Calculated properties

Crystal & Space group & Theory & Result \\
\hline
Pd$_{9}$Hf$_{2}$La & P4/mmm, tetragonal & r²SCAN & compression modulus 161 GPa \\
Hg$_{2}$Yb & P6/mmm, hexagonal & r²SCAN & product of resistivity and electron mean free path along the least favourable axis 16.5 ×10⁻¹⁶ Ω m² \\
KYVCl6 & P-31c & r2SCAN+U+rVV10 & magnetisation μ$_{0M}$ 0.14 T \\
Au$_{2}$BaGeSe$_{2}$S$_{2}$ & C2, monoclinic & r2SCAN+rVV10 and r2SCAN & C11 43.5 GPa; C12 28.5 GPa; C13 28.4 GPa; C22 82.7 GPa; C23 26.6 GPa; C33 37.2 GPa \\